Calculations on Cs$_3$SbTe$_4$ in I$\bar{4}$3m, no. 217 with r2SCAN yield a magnetic moment per formula unit of 0.00 μB. Calculations on Ca$_3$Ni$_{20}$As$_6$ in Fm$\bar{3}$m, no. 225 with r2SCAN yield a magnetic moment of 0.00 μB per formula unit. With PBE+D3, we obtain for N$_2$S$_4$O$_4$ in P1, no. 1 a magnetic moment of 0.00 μB per formula unit. With PBEsol, we obtain for B2 FeRh in Pm-3m a magnetic moment of 4.23 μB/formula unit. Calculations on BaSn(BO$_3$)$_2$ in R$\bar{3}$, no. 148 with r2SCAN yield a total magnetic moment of 0.00 μB per formula unit. With r2SCAN, we obtain for BiRuO4 in P21/c a magnetic moment per formula unit of 0.00 μB. With r2SCAN, we obtain for SrCaCuO$_3$ in Imm2, no. 44 a magnetic moment of 0.00 μB per formula unit. Calculations on BaZnTi2N4 in Pc with r2SCAN+rVV10 yield a total magnetic moment per formula unit of 0.00 μB.